First-principles data

formula & symmetry & case & method & result & measured \\
\hline
monoclinic LiB (lithium monoboride) & C2/m & - & r2SCAN meta-GGA & ρ$_{calc}$ 1.40 g cm⁻³; atomization energy per atom 3.91 eV atom⁻¹; D(E$_{F}$) 0.149 per eV per atom & - \\
monoclinic LiVO$_{3}$ (lithium metavanadate) & P2$_{1}$/m & spin polarization neglected & r2SCAN meta-GGA & ρ$_{calc}$ 3.62 g cm⁻³; atomization energy per atom 5.40 eV atom⁻¹ & LiVO3 (C2/c): density 3.005 g/cm³ (single crystal, Archimedes) \\
RbSn2Cl5 & I4/mcm & - & r²SCAN+rVV10 & ρ$_{calc}$ 3.70 g cm⁻³; energy above the convex hull of competing phases -16 meV/atom; atomization energy per atom 3.32 eV atom⁻¹ & - \\
cubic GdMg$_{3}$Hg$_{4}$ & Im$\bar{3}$m & - & r2SCAN meta-GGA & ρ$_{calc}$ 9.59 g cm⁻³; energy above the convex hull of competing phases 64 meV/atom; atomization energy per atom 1.67 eV atom⁻¹; D(E$_{F}$) 0.42 per eV per atom & - \\
rhombohedral ZnLi$_{2}$B$_{2}$ & #166 & - & r2SCAN meta-GGA & ρ$_{calc}$ 2.81 g cm⁻³; atomization energy per atom 3.52 eV atom⁻¹; D(E$_{F}$) 0.22 per eV per atom & - \\
monoclinic K$_{4}$AuInSn$_{3}$ & Cc & - & GGA-PBE & ρ$_{calc}$ 4.07 g cm⁻³; energy above the convex hull of competing phases -22 meV/atom; atomization energy per atom 2.36 eV atom⁻¹ & - \\
tetragonal InGe$_{3}$Si$_{6}$ & I$\bar{4}$m2 & - & GGA-PBEsol & ρ$_{calc}$ 3.80 g cm⁻³; D(E$_{F}$) 0.08 per eV per atom & - \\
rock-salt AgCl & Fm-3m & - & r2SCAN meta-GGA & ρ$_{calc}$ 5.58 g cm⁻³; energy above the convex hull of competing phases -160 meV/atom; atomization energy per atom 2.73 eV atom⁻¹ & density 5.6 g/cm³ (cerargyrite), cohesive energy 127.5 kcal/mol, or 2.764 eV per atom (NaCl type) \\
trigonal SiC (carborundum) & P3m1 & - & GGA-PBEsol & ρ$_{calc}$ 3.216 g cm⁻³; average nearest-neighbour interatomic distance 1.886 angstrom; a 3.080 angstrom; c-axis lattice parameter 12.60 angstrom; shortest interatomic distance involving Si 1.885 angstrom & SiC (alpha, wurtzite, P63mc): density 3.21 g/cm³ (300 K) \\
monoclinic CsTlY$_{2}$Te$_{4}$ & P2/m & - & r²SCAN+rVV10 & ρ$_{calc}$ 5.74 g cm⁻³; energy above the convex hull of competing phases 40 meV/atom; atomization energy per atom 4.15 eV atom⁻¹ & - \\
BaTaTe3 & P63/mmc & - & r²SCAN+rVV10 & ρ$_{calc}$ 7.26 g cm⁻³; energy above the convex hull of competing phases 107 meV/atom; atomization energy per atom 4.61 eV atom⁻¹; D(E$_{F}$) 0.36 per eV per atom & - \\
orthorhombic MgFeSiO$_{4}$ & Imma & - & r²SCAN+U & ρ$_{calc}$ 4.20 g cm⁻³; energy above the convex hull of competing phases 22 meV/atom & - \\
tetragonal ZrTa$_{8}$S & P4/nmm & - & GGA-PBE & ρ$_{calc}$ 14.10 g cm⁻³; energy above the convex hull of competing phases 55 meV/atom; atomization energy per atom 7.71 eV atom⁻¹; D(E$_{F}$) 1.14 per eV per atom & - \\
LiH2PO4·H2O & P1 & - & r²SCAN+D4 & ρ$_{calc}$ 1.89 g cm⁻³; energy above the convex hull of competing phases 43 meV/atom & - \\
triclinic Br$_{2}$O$_{3}$ (dibromine trioxide) & P1 & - & r²SCAN+rVV10 & ρ$_{calc}$ 3.38 g cm⁻³; energy above the convex hull of competing phases 335 meV/atom; atomization energy per atom 2.00 eV atom⁻¹ & - \\
trigonal Ni$_{2}$ZnGa$_{2}$Bi & P$\bar{3}$m1 & - & GGA-PBE & ρ$_{calc}$ 8.20 g cm⁻³; energy above the convex hull of competing phases 42 meV/atom; atomization energy per atom 3.32 eV atom⁻¹; D(E$_{F}$) 0.37 per eV per atom & - \\
monoclinic KAgCu(CN)$_{3}$ & Cm & - & r2SCAN meta-GGA & ρ$_{calc}$ 2.60 g cm⁻³; energy above the convex hull of competing phases 268 meV/atom; atomization energy per atom 4.88 eV atom⁻¹ & - \\
hexagonal Zr$_{5}$GaAl$_{3}$ & P6$_{3}$/mcm & - & r2SCAN meta-GGA & ρ$_{calc}$ 5.62 g cm⁻³; energy above the convex hull of competing phases 65 meV/atom; atomization energy per atom 5.17 eV atom⁻¹; D(E$_{F}$) 1.00 per eV per atom & - \\
γ-iron(II) orthosilicate & - & - & r²SCAN+U & ρ$_{calc}$ 4.82 g cm⁻³ & density 4.85 g/cm³ (spinel) \\
tetragonal LiPt$_{3}$Zn$_{2}$H & P4/mmm & - & r2SCAN meta-GGA & ρ$_{calc}$ 13.99 g cm⁻³; energy above the convex hull of competing phases 21 meV/atom; atomization energy per atom 3.98 eV atom⁻¹; D(E$_{F}$) 0.18 per eV per atom & - \\
monoclinic CsBr$_{4}$Cl & P2$_{1}$/m & - & r²SCAN+rVV10 & ρ$_{calc}$ 3.77 g cm⁻³; energy above the convex hull of competing phases 37 meV/atom; atomization energy per atom 2.12 eV atom⁻¹ & - \\
monoclinic LiPd$_{2}$GaO$_{6}$ & C2/m & - & r2SCAN meta-GGA & ρ$_{calc}$ 5.61 g cm⁻³; atomization energy per atom 4.11 eV atom⁻¹ & - \\
tetragonal NaSn & P4/mmm & - & GGA-PBEsol & ρ$_{calc}$ 4.66 g cm⁻³; D(E$_{F}$) 0.41 per eV per atom & - \\
rhombohedral Ba$_{2}$Cd$_{2}$P & R$\bar{3}$m & - & r2SCAN meta-GGA & ρ$_{calc}$ 5.26 g cm⁻³; energy above the convex hull of competing phases 40 meV/atom; atomization energy per atom 2.65 eV atom⁻¹; D(E$_{F}$) 0.48 per eV per atom & - \\
monoclinic Sc$_{7}$Cl$_{10}$ (heptascandium decachloride) & C2/m & - & r2SCAN meta-GGA & ρ$_{calc}$ 2.66 g cm⁻³; atomization energy per atom 4.40 eV atom⁻¹; D(E$_{F}$) 0.25 per eV per atom & - \\
LaIr3PtBe4 & I4mm & - & r2SCAN meta-GGA & ρ$_{calc}$ 12.39 g cm⁻³; atomization energy per atom 5.80 eV atom⁻¹; D(E$_{F}$) 0.28 per eV per atom & - \\
Sr2ZnO2Cl2 & I4/mmm & - & r2SCAN meta-GGA & ρ$_{calc}$ 4.52 g cm⁻³; energy above the convex hull of competing phases 11 meV/atom; atomization energy per atom 4.47 eV atom⁻¹ & - \\
AlB2-type ScB2 & P6/mmm & - & GGA-PBE & ρ$_{calc}$ 3.67 g cm⁻³; energy above the convex hull of competing phases -448 meV/atom; atomization energy per atom 6.38 eV atom⁻¹; D(E$_{F}$) 0.32 per eV per atom & density 3.65 g/cm³ \\
Pd4Te3 & R-3m & - & r²SCAN+rVV10 & ρ$_{calc}$ 9.40 g cm⁻³; energy above the convex hull of competing phases 81 meV/atom; atomization energy per atom 3.92 eV atom⁻¹; D(E$_{F}$) 0.61 per eV per atom & - \\
Na2TiO3 & C2/m & - & r2SCAN meta-GGA & ρ$_{calc}$ 3.60 g cm⁻³; energy above the convex hull of competing phases 6 meV/atom; atomization energy per atom 5.22 eV atom⁻¹ & Na2TiO3 (phase not stated): density 3.19 g/cm³ \\
Cs3I2Cl3 & P4/mmm & - & r²SCAN+rVV10 & ρ$_{calc}$ 3.51 g cm⁻³; energy above the convex hull of competing phases 40 meV/atom; atomization energy per atom 2.87 eV atom⁻¹ & - \\
cubic TiMnPt$_{2}$ & Fm$\bar{3}$m & - & r2SCAN meta-GGA & ρ$_{calc}$ 13.26 g cm⁻³; energy above the convex hull of competing phases 85 meV/atom; atomization energy per atom 5.62 eV atom⁻¹; D(E$_{F}$) 0.67 per eV per atom & - \\